Computed values

[HSEsol] MoFe2Pt3 (P4/mmm) (remark: other calculations of this phase find no net moment): total spin moment = 7.42 μB per formula unit
[r2SCAN] CoLaOSb (P4/nmm): total spin moment = 0.00 μB per formula unit
[PBEsol] AsCu4Se4Si (I-4): total spin moment = 0.00 μB per formula unit
[r²SCAN+rVV10] Ba4PdTe5 (Immm): total spin moment = 0.00 μB per formula unit
[r²SCAN+rVV10] V2WO8 (Cm): total spin moment = 0.00 μB per formula unit
[r²SCAN+U] BaF6TlV (P3m1): total spin moment = 2.00 μB per formula unit
[r2SCAN] Ba2O7Ta2 (Cmcm): total spin moment = 0.00 μB per formula unit
[PBEsol] AgCo2Cu2Ni (Amm2) (remark: another spin order may be lower): total spin moment = 3.90 μB per formula unit
[r²SCAN+U] Ag2CuO7P2 (C2/c): total spin moment = 0.00 μB per formula unit
[r²SCAN+rVV10] CdSe4Zn3 (P63mc): total spin moment = 0.00 μB per formula unit
[v2-sregTM] VCo (Pm-3m): total spin moment = 1.92 μB per formula unit
[r2SCAN] AlAsBeTe (Pmn21): total spin moment = 0.00 μB per formula unit
[r²SCAN+rVV10] Cl3Np (P63/m): total spin moment = 0.00 μB per formula unit
[r²SCAN+rVV10] YPd (Cmcm): total spin moment = 0.00 μB per formula unit
[r2SCAN] La3BiTe2 (Cmmm): total spin moment = 0.00 μB per formula unit
[r2SCAN] Zr2MnPt (P4/mmm): total spin moment = 0.00 μB per formula unit
[r²SCAN+rVV10] Ga16Ni7S32Te (C2/m): total spin moment = 2.00 μB per formula unit
[r2SCAN] SrSeO4 (P21/c): total spin moment = 0.00 μB per formula unit
[r²SCAN+rVV10] CdNaO4P (Fdd2): total spin moment = 0.00 μB per formula unit
[r²SCAN+D4] Ta2Te (P4/mmm): total spin moment = 0.00 μB per formula unit
[r²SCAN+rVV10] Ba(OH)Cl·2H2O (P4/nmm): total spin moment = 0.00 μB per formula unit
[r2SCAN] Bi3Na7O10 (P-1): total spin moment = 0.00 μB per formula unit
[rSCAN] AgCrP2S6 (P2/c) (remark: not the ground state): total spin moment = 3.00 μB per formula unit
[r²SCAN+rVV10] GaHfTaO6 (P312): total spin moment = 0.00 μB per formula unit
[PBEsol] Cl3KTi (P63/mmc) (remark: doubtful; other calculations of this phase find no net moment): total spin moment = 1.17 μB per formula unit
[r2SCAN] O4Zn5 (Cm): total spin moment = 0.00 μB per formula unit
[r2SCAN] Nb6OsPd (I4/mmm): total spin moment = 0.00 μB per formula unit
[r2SCAN] FeGaMn14 (Cmmm): total spin moment = 7.85 μB per formula unit
[r²SCAN+rVV10] ClIZr (P21/m): total spin moment = 0.00 μB per formula unit
[r2SCAN] VW4GaB2 (I4/mcm): total spin moment = 0.00 μB per formula unit
[PW91] Co3Fe4Ni (P4/mmm): total spin moment = 16.99 μB per formula unit
[r2SCAN] Ni3P (R3): total spin moment = 0.00 μB per formula unit